Ca2Al3GaTe8 (Pm, monoclinic) was studied in r2SCAN meta-GGA, where its unit cell volume (14 atoms) equals 449.9 Å³.
MnPd2F6 (C2/m, monoclinic) was studied in r2SCANh, where its unit cell volume (Z = 2) equals 247.0 Å³ and its volume per atom equals 13.72 Å³.
TlSb2Se (P-1, triclinic) was studied in r2SCAN meta-GGA, where its unit cell volume equals 273.2 Å³, its number of formula units Z equals 2 and its volume per atom equals 34.15 Å³.
Within GGA-PBEsol, Cu3AgGe2S4Se2 (P1, triclinic) is found to have a unit cell volume of 237.9 Å³ and a number of atoms in the cell of 12.
Cr(SeO3)2 (P21/c, monoclinic) was studied in r2SCAN+U, where its unit cell volume equals 258.8 Å³ and its number of atoms in the cell equals 18.
Within DFT-LDA, Ga2BP3 (P3m1, trigonal) is found to have a unit cell volume of 101.1 Å³, a number of formula units Z of 1 and a volume per atom of 16.85 Å³.
Within r2SCAN meta-GGA, BaZnSn (P-6m2, hexagonal) is found to have a unit cell volume (Z = 1) of 95.07 Å³ and a volume per atom of 31.69 Å³.
Within r2SCAN meta-GGA, Ti2N2O (Cmc21, orthorhombic) is found to have a unit cell volume of 327.1 Å³ and a number of formula units Z of 4.
Within r2SCAN+rVV10, Ba3Se2F2 (R-3m, rhombohedral) is found to have a unit cell volume (hexagonal axes) of 1210 Å³, a number of formula units Z of 6 and a volume per atom of 28.80 Å³.
Within GGA-PBEsol, beta-cristobalite SiO2 (I-42d, tetragonal) is found to have a unit cell volume of 181.5 Å³ and a number of atoms in the cell of 12.
Within GGA-PBEsol, KMnC3N3 (Fm-3m, cubic) is found to have a unit cell volume of 978.2 Å³ and a number of atoms in the cell of 64.
Within r2SCAN+D4, HgIBr (Cmc21, orthorhombic) is found to have a unit cell volume of 445.9 Å³ and a number of atoms in the cell of 12.
Pb3Cl5F (Imm2) was studied in HSE06 hybrid DFT, where its unit cell volume equals 511.6 Å³ and its number of formula units Z equals 2.
Within r2SCAN meta-GGA, In4Ga3Sb3As4 (R3m, rhombohedral) is found to have a unit cell volume (hexagonal axes) of 1208 Å³, a number of atoms in the cell of 42 and a volume per atom of 28.76 Å³.
Within r2SCAN meta-GGA, AlGeTe3 (P-31m) is found to have a unit cell volume of 313.3 Å³ and a number of formula units Z of 2.
Hf4WZn3 (P4/mmm, tetragonal) was studied in r2SCAN meta-GGA, where its unit cell volume equals 144.0 Å³ and its number of formula units Z equals 1.
Within r2SCAN meta-GGA, NbFeB2 (Pnma) is found to have a unit cell volume (16 atoms) of 156.8 Å³ and a volume per atom of 9.800 Å³.
Within r2SCAN meta-GGA, MgTi5S10 (P-1, triclinic) is found to have a unit cell volume (16 atoms) of 311.8 Å³.
Within GGA-PBEsol, Ca3Cu7MgZn (R-3m, rhombohedral) is found to have a unit cell volume (hexagonal axes) of 1190 Å³, a number of atoms in the cell of 72 and a volume per atom of 16.52 Å³.
Within EAM (force field), body-centered cubic Mo is found to have a unit cell volume of 31.26 Å³ and a number of atoms in the cell of 2.
IrP2 (P21/c, monoclinic) was studied in HSE06 hybrid DFT, where its unit cell volume equals 180.1 Å³, its number of atoms in the cell equals 12 and its volume per atom equals 15.01 Å³.
Within GGA-PBEsol, Sc3Ni2Hg (P4/mmm, tetragonal) is found to have a unit cell volume of 102.3 Å³, a number of atoms in the cell of 6 and a volume per atom of 17.06 Å³.
bcc Ta was studied in EAM (force field), where its unit cell volume equals 36.02 Å³ and its number of atoms in the cell equals 2.
Within HSE06 hybrid DFT, La3AlO6 (Cmc21, orthorhombic) is found to have a unit cell volume (40 atoms) of 618.8 Å³ and a volume per atom of 15.47 Å³.
Within DFT-LDA, Pb3SeTe2 (P-3m1, trigonal) is found to have a unit cell volume (Z = 1) of 183.4 Å³.
Within r2SCAN meta-GGA, Sc5TaN6 (C2/m) is found to have a unit cell volume of 266.6 Å³, a number of formula units Z of 2 and a volume per atom of 11.11 Å³.
W (P6/mmm, hexagonal) was studied in GGA-PBEsol, where its unit cell volume (3 atoms) equals 48.20 Å³.
Within r2SCAN meta-GGA, TlSr2MnMoReO12 (C2/c) is found to have a unit cell volume (Z = 4) of 1107 Å³.
Within r2SCAN+U+rVV10, CrVF7 (Cm, monoclinic) is found to have a unit cell volume of 214.6 Å³ and a number of formula units Z of 2.
Within r2SCAN meta-GGA, LiCoPdF6 (P-31c, trigonal) is found to have a unit cell volume (Z = 2) of 198.2 Å³.
Within GGA-PBEsol, SnWO5 (C2) is found to have a unit cell volume (28 atoms) of 334.1 Å³.
Within r2SCAN meta-GGA, GaAl5 (P63/mmc, hexagonal) is found to have a unit cell volume of 193.2 Å³, a number of atoms in the cell of 12 and a volume per atom of 16.10 Å³.